[r²SCAN] orthorhombic Ga2Al2Sb2O9 in Pbam, orthorhombic: Frohlich constant for electrons = 2.32, polaron binding energy for electrons = 146 meV, conduction-band polaron mass = 1.1 mₑ, hole polaron coupling constant (Froehlich alpha) = 5.31, hole polaron stabilization energy = 350 meV, effective LO phonon energy ħω_LO = 61 meV
[r²SCAN] orthorhombic Ba(OH)Br in Pnma, orthorhombic: single-crystal elastic constant C11 = 50.1 GPa, single-crystal elastic constant C12 = 16.8 GPa, single-crystal elastic constant C13 = 16.0 GPa, single-crystal elastic constant C22 = 58.7 GPa, single-crystal elastic constant C23 = 17.4 GPa, single-crystal elastic constant C33 = 27.7 GPa
[r²SCAN] hexagonal Dy2O2S (20-21) in P63/mmc, hexagonal (remark: may be polar): surface formation energy = 1.3 J/m²
[r²SCAN] cubic Ag2InGe in F-43m, cubic: formation energy = 0.3 eV/atom